First-principles data

Ra2AgScO4 (P4/mmm) by DFT (r2SCAN) -> distance to the next valence band 0.00 eV
Li(NH3)B3H8 (Cc, no. 9) by r2SCAN+rVV10 -> distance to the next valence band 0.04 eV
K4PdAs2S8 (P-1, no. 2) by r2SCAN+rVV10 -> distance to the next valence band 0.04 eV
Ra2P2S6 (P21/c, no. 14) by r2SCAN+rVV10 -> distance to the next valence band 0.00 eV
CdZnTe2 (P-4m2) by r2SCAN+rVV10 -> distance to the next valence band 0.00 eV
Ba6Bi3P (P21/c) by r2SCAN+rVV10 -> distance to the next valence band 0.00 eV
BaO2 (Cmce) by DFT (r2SCAN) -> distance to the next valence band 0.00 eV
Na2PbO3 (sodium metaplumbate) (C2/m, no. 12) by DFT (r2SCAN) -> distance to the next valence band 0.00 eV
CsSbP2S7 (C2, no. 5) by r2SCAN+rVV10 -> distance to the next valence band 0.62 eV
CaAgScF6 (P42nm, no. 102) by DFT (r2SCAN) -> distance to the next valence band 0.00 eV
RbHg(HF2)F4 (P-1) by DFT (r2SCAN) -> distance to the next valence band 0.24 eV
Bi2Sn2Se5 (P-3m1, no. 164) by r2SCAN+rVV10 -> distance to the next valence band 0.37 eV
ErYO2(OH)2 (Pm) by DFT (r2SCAN) -> distance to the next valence band 0.37 eV